Computed values

crystal  space group  case  functional  remark  result
monoclinic C₉H₂₀N₂O₄  #4  -  r²SCAN+rVV10  -  minimum H–N interatomic distance 1.04 angstrom; minimum C–H interatomic distance 1.09 angstrom; minimum C–O interatomic distance 1.25 angstrom
orthorhombic SnCdAg₂Te₂Se₂  #42  -  r²SCAN+rVV10  without scattering by electrons  lattice thermal conductivity along the a axis at room temperature from the Boltzmann transport equation with r2SCAN 0.72 W m-1 K-1; κph(300 K) parallel to b from the Peierls–Boltzmann equation at the r²SCAN level 0.61 W m-1 K-1; c-axis κ_lat at room temperature from first-principles Boltzmann transport (r²SCAN) 0.45 W m-1 K-1; isotropic average of the lattice thermal conductivity tensor at room temperature without isotopic disorder (phonon Boltzmann equation, r2SCAN meta-GGA) 0.59 W m-1 K-1; max. principal κL (300 K, BTE, r2SCAN) 0.72 W m-1 K-1
trigonal Ba₂SrTe₃  #164  constrained to the SrPb₂Te₃ lattice  HSE06  -  calculated direct gap Eg,dir 2.477 eV; hole effective mass mh* harmonically averaged over directions 0.329 m_e
(001) orthorhombic Sc₂CaS₄ surface  #62  S termination above CaS  r2SCAN  -  directionally averaged tensile surface stress 0.6 N/m
rhombohedral NiCo₂Fe₆Y₃  #166  -  r²SCAN with spin–orbit coupling  -  local orbital moment on Co for spin quantisation along the c axis 0.096 μB; local orbital moment on Ni for spin quantisation along the c axis 0.051 μB; Co orbital moment for magnetization along the a axis 0.067 μB; Ni orbital moment for magnetization along the a axis 0.055 μB
trigonal Ca₃TeS₂  #164  -  HSE06  -  calculated direct gap Eg^dir 2.94 eV; calculated Eg (with SOC) 1.73 eV; calculated minimum direct band gap with spin-orbit coupling 2.89 eV
(001) orthorhombic VScO₄ surface  #63  a half-occupied layer of Sc termination above O  r2SCAN  -  Δz of surface Sc (positive away from the slab center) -0.36 angstrom
double perovskite AgCs₂AsBr₆  -  -  r²SCAN+rVV10  -  E_hull 1 meV atom⁻¹; energy of cohesion 2.83 eV per atom; crystal density 4.81 g/cm3
tetragonal Al₄ZnSc₅  #123  -  r2SCAN  -  plasma frequency 3.15 eV; Fermi velocity vF (rms) 4.09 ×10⁵ m/s; figure of merit ρ0λ 21.7 ×10⁻¹⁶ Ω m²; minimum plasma energy ħω_p 2.08 eV; Drude plasma energy (maximum over directions) 3.56 eV; ρ × λ (best axis) 16.9 ×10⁻¹⁶ Ω m²
tetragonal TiCu₄S₄  #121  -  r2SCAN  -  ratio of bulk to shear moduli (K/G) 2.10; longitudinal wave velocity 5.44 km/s; vt 2.93 km/s; average elastic wave velocity vm 3.27 km/s; Debye temperature θD 378 K; amorphous limit of the lattice thermal conductivity 0.94 W m-1 K-1
tetragonal Zn₂Y₂AsSbO₂  #99  -  PET-MAD-S 1.6 (machine-learned potential)  without LO-TO splitting  highest phonon wavenumber at q = 0 (without LO–TO splitting) 496 cm-1
orthorhombic HfZnBa₂S₅  #36  positive charge carriers (holes)  HSE06 with spin–orbit coupling  -  (PF/τ)_max (300 K) 6.7 ×10¹⁰ W/(m K² s); (PF/τ)_max (600 K) 15 ×10¹⁰ W/(m K² s); (PF/τ)_max (900 K) 22 ×10¹⁰ W/(m K² s)